DFT results

Formula & Space group & Theory & Result \\
\hline
ZnMnIn2O6 & R3 & r²SCAN+U & electric field gradient (EFG) V_zz at zinc nuclei 3.05 ×10²¹ V/m²; asymmetry parameter of the electric field gradient at Zn 0.00; Zn quadrupolar coupling magnitude 8.99 MHz; highest Zn NQR frequency 2.70 MHz; electric field gradient (EFG) V_zz at manganese nuclei 0.056 ×10²¹ V/m²; asymmetry parameter of the electric field gradient at Mn 0.00 \\
BaW6O18 & P6mm & r²SCAN+U & electric field gradient (EFG) V_zz at barium nuclei 9.01 ×10²¹ V/m²; asymmetry parameter of the electric field gradient at Ba 0.00; Ba quadrupolar coupling magnitude 51.4 MHz; highest Ba NQR frequency 25.7 MHz \\
MgNi2Pt9 & P4/mmm, No. 123 & r2SCAN meta-GGA & electric field gradient (EFG) V_zz at magnesium nuclei 0.02 ×10²¹ V/m² \\
Zr3IrCu2Al3 & P-62m, No. 189 & r2SCAN meta-GGA & electric field gradient (EFG) V_zz at zirconium nuclei -4.35 ×10²¹ V/m²; asymmetry parameter of the electric field gradient at Zr 0.10; Zr quadrupolar coupling magnitude 18.5 MHz; highest Zr NQR frequency 5.54 MHz; electric field gradient (EFG) V_zz at copper nuclei -2.01 ×10²¹ V/m²; asymmetry parameter of the electric field gradient at Cu 0.00 \\